r2SCAN meta-GGA run on Ca₈Cu₂Zn (Cm, #8) finished: worst-axis resistivity scaling figure of merit ρ_0 × λ = 36.7 ×10⁻¹⁶ Ω m²
r2SCAN meta-GGA run on Ni₃CuGe₂ (Imma, #74) finished: worst-axis resistivity scaling figure of merit ρ_0 × λ = 12.8 ×10⁻¹⁶ Ω m²